Computed values

formula & space group & functional & remark & energy of formation [eV/atom] \\
\hline
PaMnPb$_2$S$_5$ & Cmc2$_1$, orthorhombic & DFT (r2SCAN) & - & -1.15 \\
Ga$_2$InIr$_2$ & I4/mmm, tetragonal & DFT (r2SCAN) & - & -0.34 \\
AlBaF$_6$ & Fm-3m, cubic & DFT (r2SCAN) & - & -3.37 \\
CoRbS$_2$ & R-3m, rhombohedral & hybrid DFT (HSE06) & doubtful: it includes the strain energy of another functional's geometry & -0.69 \\
Ag$_3$PSe$_4$ & P-43m, cubic & hybrid DFT (HSE06) & - & -0.15 \\
Ga$_3$AgSr$_2$ & P-6m2, hexagonal & MS2 & doubtful: it includes the strain energy of another functional's geometry & -0.40 \\
Ti$_2$GeN & P6$_3$/mmc, hexagonal & PET-OMat-S (machine-learned potential) & - & -1.23 \\
MgSr$_2$C$_6$O$_6$N$_6$ & R-3, rhombohedral & hybrid DFT (HSE06) & - & -1.23 \\
Cu$_2$LaCaGe$_4$ & Amm2, orthorhombic & DFT (r2SCAN) & - & -0.56 \\
Ga$_3$AuHf$_3$ & C2/m, monoclinic & DFT (r2SCAN) & - & -0.56 \\
Li2GeSe3 & Imm2 & PET-OMat-S (machine-learned potential) & - & -0.78 \\
ZrAmO$_3$ & Pnma, orthorhombic & DFT (r2SCAN) & - & -3.44 \\
MoAgO$_3$F & P2$_1$/m, monoclinic & DFT (r2SCAN) & - & -1.81 \\
MAX-phase AlTi$_2$N & - & optB88-vdW & - & -1.28 \\
C$_{26}$H$_{16}$Se$_2$ & P2$_1$/c, monoclinic & r²SCAN+D3(BJ)+SOC & doubtful: it includes the strain energy of another functional's geometry & 0.00 \\
CaScAuSe3 & P21/m & PET-OMAD-S (machine-learned potential) & - & -1.37 \\